First-principles data

According to r²SCAN, the hafnium titanium nitride HfTi4N5 (R-3m, No. 166) has a unit cell volume (hexagonal axes) of 297.9 Å³ and a number of formula units Z of 3. According to r²SCAN, Hf4CoAl intermetallic (I422, No. 97) has a unit cell volume (12 atoms) of 225.6 Å³ and a volume per atom of 18.80 Å³. According to r2SCAN+rVV10, GeTa2Te6 (P1, No. 1) has a unit cell volume of 1538 Å³, a number of formula units Z of 6 and a volume per atom of 28.48 Å³. According to r²SCAN, HfZr4N5 (C2/m) has a unit cell volume of 239.2 Å³ and a number of formula units Z of 2. At the r2SCAN+rVV10 level, TlSbS2 (R-3m, No. 166) shows a unit cell volume (hexagonal axes, 12 atoms) of 305.6 Å³ and a volume per atom of 25.47 Å³. According to r2SCAN+U, the chromium vanadium oxide CrVO4 (Cc, No. 9) has a unit cell volume of 240.2 Å³ and a number of formula units Z of 4. At the r²SCAN level, Co3Ir intermetallic (C2/m, No. 12) shows a unit cell volume of 189.8 Å³ and a number of formula units Z of 4. At the PBEsol level, the magnesium lead phosphide MgPbP2 (I-42d, No. 122) shows a unit cell volume of 419.3 Å³, a number of formula units Z of 4 and a volume per atom of 26.21 Å³. At the r2SCAN+D3(BJ)-ATM level, In4SiGe3O14 (R-3m, No. 166) shows a unit cell volume (hexagonal axes) of 673.2 Å³ and a number of formula units Z of 3. According to PBEsol, Mo has a unit cell volume of 30.57 Å³, a number of atoms in the cell of 2 and a volume per atom of 15.29 Å³. At the r²SCAN level, BaAg4In4 (P42/nmc) shows a unit cell volume (Z = 2) of 442.1 Å³. According to PBE, cubic SrSnO3 has a unit cell volume of 68.98 Å³ and a number of formula units Z of 1. According to SevenNet-0 (machine-learned potential), RbKAuBi intermetallic (Ama2, No. 40) has a unit cell volume of 636.0 Å³, a number of atoms in the cell of 16 and a volume per atom of 39.75 Å³. At the vdW-DF level, ferroelectric LiTaO3 (R3c, No. 161) shows a unit cell volume (hexagonal axes) of 333.6 Å³ and a number of atoms in the cell of 30. According to HSE06, Li2CuBN2 (I4/mmm, No. 139) has a unit cell volume (12 atoms) of 124.8 Å³. According to PET-OMat-S (machine-learned potential), Zn2Co intermetallic (C2/m, No. 12) has a unit cell volume (6 atoms) of 77.18 Å³.